{"compound": "CoPt3Ni4", "space_group": "C2/m, monoclinic", "method": "r2SCAN", "net magnetic moment μ [μ_B/atom]": 0.76}
{"compound": "SrCaCuF6", "space_group": "C2/c, monoclinic", "method": "r2SCAN+U", "net magnetic moment μ [μ_B/atom]": 0.11}
{"compound": "CuCdSnO4", "space_group": "Imma, orthorhombic", "method": "r2SCAN", "net magnetic moment μ [μ_B/atom]": 0.00}
{"compound": "Zr4CoRh3", "space_group": "Pm, monoclinic", "method": "r2SCAN", "net magnetic moment μ [μ_B/atom]": 0.00}
{"compound": "BaVSn2F8", "space_group": "P-1, triclinic", "system": "(010)-oriented surface, 5.5 Å film", "method": "r2SCAN", "net magnetic moment μ [μ_B/atom]": 0.25}
{"compound": "YbCuW2O8", "space_group": "P2/c", "method": "HSE06", "net magnetic moment μ [μ_B/atom]": 0.00}
{"compound": "Rb4VS4", "space_group": "P4_2/nmc, tetragonal", "method": "r2SCAN+rVV10", "net magnetic moment μ [μ_B/atom]": 0.11}
{"compound": "Ho5S7", "space_group": "C2/m, monoclinic", "method": "PBEsol", "remark": "4f moments left out", "net magnetic moment μ [μ_B/atom]": 0.00}